Q: What does r²SCAN give for Pd substituting for Ta (Pd_Ta) in a-O-Ta (28.6 at.% Ta, balance O) (E_F = E_VBM, μ_Pd = E(fcc Pd), μ_Ta = E(bcc Ta), energies per atom, average over sites) (remark: the same calculation in HSE06 failed its lab check; a learned potential made the glass)?
A: The ΔH_f of the defect, charge state 0 is 11.27 eV, the ΔH_f of the defect, charge state -1 is 12.01 eV, the ΔH_f of the defect, charge state -2 is 13.50 eV, the ΔH_f of the defect, charge state -3 is 15.31 eV and the ΔH_f of the defect, charge state -4 is 18.70 eV.

Q: What does r²SCAN give for S substituting for N (S_N) in a-Si-N-O (40 at.% N and 20 at.% O, balance Si) (averaged over sites, E_F = E_VBM, chemical potentials from orthorhombic S8 and molecular N2) (remark: the same calculation in HSE06 failed its lab check in oxides; a learned potential made the glass; a lower structure may be missing)?
A: The ΔH_f of the defect, charge state +2 is 1.99 eV, the ΔH_f of the defect, charge state +1 is 1.41 eV, the ΔH_f of the defect, charge state 0 is 3.74 eV and the ΔH_f of the defect, charge state -1 is 5.52 eV.